Computed values

At the r²SCAN level, triclinic H1 Na1 O7 P2 Zn1 [P-1] shows an electron effective mass m_n* (density of states) of 0.49 mₑ, a N_c at room temperature of 8.5e+18 per cm³, a spacing of the two lowest CBs of 2.23 eV, a hole effective mass of 5.2 mₑ, a DOS effective mass m*_DOS (holes) of 9.2 mₑ and a VB effective density of states at room temperature of 7e+20 per cm³.
According to r2SCAN+rVV10, the Sc3InN (100)/CsPbF3 (100) interface has a shortest nearest-neighbor distance across the interface of 1.94 Å and a potential step due to the interface dipole of 0.916 eV.
According to LDA, orthorhombic Ir1 Rh1 W2 [Pmm2] has a formation energy from the elements of -0.26 eV atom⁻¹.
According to HISS, orthorhombic Br1 Lu1 S1 [Pmmn] has a calculated E_g (direct) of 4.308 eV.
At the r²SCAN level, rhombohedral Cs2 H6 K1 Y1 [R-3m] shows a magnetic moment per atom of 0.00 μ_B/atom.
According to GGA-PBEsol, orthorhombic As3 Cs2 P1 Ru4 [Amm2] has a formation energy from the elements of -0.44 eV atom⁻¹.
At the r²SCAN level, trigonal Al4 Ca1 La1 Si4 [P-3m1] shows a formation energy from the elements of -0.41 eV atom⁻¹.
At the r2SCAN+U shifted to the HSE06 gap level, CaCr3O(PO4)3 [P21/m] shows a zero-frequency electronic refractive index of 1.78, an electronic contribution to the dielectric constant of 3.18, a real refractive index (589 nm) of 1.81, a long-wavelength Δn of 0.035, a double refraction for 589 nm light of 0.041 and an Abbe no. of 33.
At the r²SCAN level, rhombohedral Ac2 F4 S1 [R-3m] shows an Ac-site V_zz of 18.7 ×10²¹ V/m², an EFG asymmetry parameter η at the Ac site of 0.00, a S-site V_zz of -1.57 ×10²¹ V/m², an EFG asymmetry parameter η at the S site of 0.00, a magnitude of the S quadrupole coupling constant of 2.64 MHz and a highest nuclear quadrupole resonance frequency of sulfur of 1.32 MHz.
According to r²SCAN, monoclinic Ba2 Bi1 Ir3 O12 [C2/m] has an orbital-resolved DOS at E_F for Ba 5d (eV⁻¹ per Ba atom) of 0.047, an orbital-resolved DOS at E_F for Bi 6s (eV⁻¹ per Bi atom) of 0.069, an orbital-resolved DOS at E_F for Bi 6p (eV⁻¹ per Bi atom) of 0.088, an orbital-resolved DOS at E_F for Ir 5d (eV⁻¹ per Ir atom) of 0.88 and an orbital-resolved DOS at E_F for O 2p (eV⁻¹ per O atom) of 0.23.
According to HSE, Ba2SrIrSe6 [Fm-3m] (remark: doubtful: it includes the strain energy of another functional's geometry) has a formation energy from the elements of -1.08 eV atom⁻¹.
According to r2SCAN+rVV10, Cs2KInCl6 [Fm-3m] has a band gap pressure coefficient of 152 meV/GPa, a calculated band gap volume deformation potential of -3.43 eV, a calculated a_V (lowest direct gap) of -3.43 eV and an inverse volume compressibility of 22.5 GPa.